First-principles data

* PdNiBaP4 in I-4m2, #119: SevenNet-l3i5 (machine-learned potential) cell volume per atom 18.8 Å³/atom
* perovskite-type Rh3YB: DFT (r2SCAN) √⟨u²⟩ per Cartesian component for Y at 298 K 0.069 angstrom, √⟨u²⟩ per Cartesian component for Rh at 298 K 0.067 angstrom, √⟨u²⟩ per Cartesian component for B at 298 K 0.075 angstrom
* InS in Pnnm: hybrid DFT (HSE06) calculated VBM–CBM gap 2.11 eV [experiment: band gap 2.07 eV (orthorhombic, 4.2 K)]
* SnMg2SiN4 in I-42m, #121: DFT (r2SCAN) lowest zone-center optical phonon frequency (negative if imaginary) 211.6 cm^-1, mean electronic dielectric constant ε∞ 4.941, n_avg (long-wavelength limit, mean over directions) 2.223, birefringence Δn (ne − no) -0.175
* AuPd3Ca2As4 in P-4m2, #115: DFT (r2SCAN) bulk elastic modulus 98 GPa
* InPdMg6 in P4/mmm, #123: DFT (r2SCAN) product of resistivity and electron mean free path along the least favourable axis 14.2 ×10⁻¹⁶ Ω m²
* C2BiO3 in C2/m, #12, -1.6% equibiaxial strain in (100): rVV10 lowest zone-center optical phonon frequency (negative if imaginary) 35.44 cm^-1
* scheelite-type europium(II) tungstate: r2SCAN shifted to the HSE06 gap calculated blueshift of the absorption onset from the bandgap 0.07 eV, optical absorption edge at 10 μm⁻¹ (direct transitions only) 1.82 eV, direct optical absorption coefficient α at λ = 589 nm 33 per μm, limiting efficiency of a 0.5-micrometre-thick solar cell based on the direct absorption spectrum 25.1 %
* CsHf12In3Bi3 in P-3m1: r2SCAN+rVV10, for its lowest face surface formation energy per unit area 0.16 J/m², Φ 2.14 eV
* C14H26CdN2O12 in P-1, #2: r2SCAN+rVV10 C24 0.8 GPa, C25 -5.0 GPa, C26 5.2 GPa, C34 -17.5 GPa, C35 -12.2 GPa, C36 9.0 GPa
* BiIn2S4 in P4/nnc: r2SCAN+rVV10 electron DOS effective mass 1.3 m₀, conduction band effective density of states Nc at 300 K 3.7e+19 cm^-3, energy offset of the second conduction band from the first 0.04 eV, effective mass of holes 2.2 m₀, m*_DOS,h 3.6 m₀, effective density of states in the valence band at 300 K 1.7e+20 cm^-3
* CaCuGa2Al in I-4m2: DFT (r2SCAN) bare conduction-electron plasma energy Ep 5.62 eV, unscreened plasma energy (minimum over polarisation directions) 5.14 eV, lowest plasmon energy 13.94 eV, total solar absorptance of an opaque surface 43 %, light transmittance τv of a 10 nm layer 24 %, hyperbolic spectral bandwidth Δ(ħω) 0.00 eV
* Be2MgS3 in Cc, #9: hybrid DFT (HSE06) a-axis length 6.243 angstrom, unit-cell edge length b 10.95 angstrom, lattice constant c 6.181 angstrom, density 2.293 g/cm^3, avg. NN distance rNN 2.153 angstrom, interaxial angle β in the conventional cell 108.3 degrees
* PdMnSc2 in P4/mmm, #123: DFT (r2SCAN) volume-normalised absorption cross-section of a small spherical particle in water over 400–700 nm 26 μm²/μm³, volume-normalised absorption cross-section of a small spherical particle in water over 700–1350 nm 7.1 μm²/μm³
* Ru4CrNb5 in P4/mmm, #123: DFT (r2SCAN) ħω_p 4.28 eV, RMS Fermi velocity 4.72 ×10⁵ m/s, bulk resistivity × electron mean free path 14.0 ×10⁻¹⁶ Ω m², smallest principal plasma frequency 2.99 eV, largest principal value of ωp 4.80 eV, resistivity–mean free path product along the best axis 11.3 ×10⁻¹⁶ Ω m²
* Zr4CN3 in Pm, #6: DFT (r2SCAN) room-temperature resistivity 68.5 μΩ·cm